* monoclinic YScSi$_2$O$_7$ (C2), at T = 600 K: DFT-r2SCAN lattice thermal conductivity 3.8 W/(m K), isotopically pure lattice thermal conductivity 3.8 W/(m K), lattice thermal conductivity in 100 nm grains 3.1 W/(m K), lattice thermal diffusivity 1.3 mm²/s, isochoric heat capacity 3.00 MJ/(m³ K), heat capacity weighted anharmonic linewidth percent of frequency 3.3
* Ir(111)/rhombohedral perovskite-structured LaAlO$_3$(10$\bar{1}$0): r2SCAN+rVV10 (remark: this method failed a lab check: a work of adhesion's change between two substrates) work of separation 1.13 J/m², work of adhesion (at most twice the metal's surface energy) 1.13 J/m², contact angle 128 degrees
* monoclinic CuMnInSe$_3$ (Cm): r2SCAN+rVV10 elastic constant (C46) -6.3 GPa
* orthorhombic Ta$_5$V$_5$Cu$_2$ (Pmmm), 1/1 SL: PET-OMAD-S (machine-learned potential) volume 14.9 Å³/atom
* Si (silicon), zinc on a lattice site complexed with the cobalt interstitial (Zn$_{\mathrm{Si}}$–Co$_{\mathrm{i}}$): DFT-HSE06 binding energy (positive if they attract) (Fermi level at the valence band's top) 0.80 eV, binding energy (positive if they attract) (Fermi level at mid-gap) 1.24 eV, binding energy (positive if they attract) (Fermi level at the conduction band's bottom) 1.24 eV, binding energy (positive if they attract) (between neutral defects) 1.81 eV
* CaAg2Se2 (P-3m1), on the lattice of SrAg2Se2: DFT-r2SCAN lowest optical phonon at the zone centre (negative if imaginary) 50.92 cm⁻¹
* Mg3In4Bi (C2/m): DFT-r2SCAN states at Fermi level with spin-orbit coupling 0.42 per eV per atom
* monoclinic Zn$_2$MnI$_6$ (C2/m): DFT-HSE06 calculated least direct gap 2.91 eV, calculated band gap with spin-orbit coupling 2.87 eV
* rhombohedral Ba$_2$NF (R$\bar{3}$m): DFT-r2SCAN mean on site force constant (Ba) 78 N/m, mean on site force constant (N) 59 N/m, mean on site force constant (F) 24 N/m
* chondrodite (Mg$_5$Si$_2$O$_8$F$_2$), holes: r2SCAN+SOC highest power factor over relaxation time (300 K) 9.1 ×10¹⁰ W/(m K² s), highest power factor over relaxation time (600 K) 12 ×10¹⁰ W/(m K² s), highest power factor over relaxation time (900 K) 13 ×10¹⁰ W/(m K² s)
* CsTaB2O6 (Pmn21), (110) surface, ending in O (out of BO2) over BO (out of BO2) and 2 O: DFT-r2SCAN outer atoms move out from slab middle (O) 0.82 Å
* rhombohedral LaNiPtGa (R3m): SevenNet-0 (machine-learned potential) lowest optical phonon at the zone centre (negative if imaginary) 67.39 cm⁻¹
* CdZnS2 (Pna21), S vacancy, site 4a at 0.1 0.14 0.61: r2SCAN with HSE06 band edges (remark: further charges may be stable) emission width at 300 K (electron capture at charge +1) 0.53 eV
* Al2SnBr8 (C2/m): r2SCAN+rVV10 volume 33.6 Å³/atom
* Zn2TcZr3 (P4/mmm): DFT-r2SCAN resistivity times mean free path along worst axis 36.1 ×10⁻¹⁶ Ω m²
* monoclinic Zn$_2$Sn$_2$Sb$_3$P (C2), at T = 300 K: r2SCAN+rVV10 cubic forces at classical thermal displacements percent of harmonic 18, four phonon percent of heat carrying phonons scattering 13, tunnelling percent of conductivity 1
* monoclinic Zr$_3$NiSi$_3$ (C2/m): DFT-r2SCAN (remark: metallic, and in good metals electrons carry most of the heat) bulk over shear modulus 1.65, longitudinal sound speed 6.92 km/s, transverse sound speed 4.01 km/s, mean sound speed 4.45 km/s, Debye temperature 521 K, minimum lattice thermal conductivity 1.3 W/(m K)
* orthorhombic Fe$_6$PdPt$_5$ (Immm): DFT-r2SCAN net magnetic moment 1.78 μB/atom
* TcMo2TaS8 (Cmcm): HSE06+D3 volume 16.9 Å³/atom
* SiO$_2$(100) [I$\bar{4}$2d] deposited on rhombohedral GeTe(11$\bar{2}$0): r2SCAN+rVV10 shortest distance across 1.80 Å
* Ti6PdZn (Pm-3): DFT-r2SCAN log moment slope with log volume 2.55, hydrostatic bulk modulus 127 GPa
* rhombohedral CrMn$_4$Co$_{10}$Ge$_5$ (R$\bar{3}$m): DFT-r2SCAN nearest neighbours (Co–Ge) 2.45 Å, nearest neighbours (Cr–Co) 2.46 Å, nearest neighbours (Mn–Co) 2.46 Å
* monoclinic Li$_2$Cr$_2$O$_7$ (lithium dichromate) (C2/c): DFT-HSE06 calculated least direct gap 3.90 eV
* trigonal Mg$_7$In$_2$Ga (P3m1): DFT-r2SCAN interband ε2 (3 eV) 12, interband ε2 (5 eV) 1.8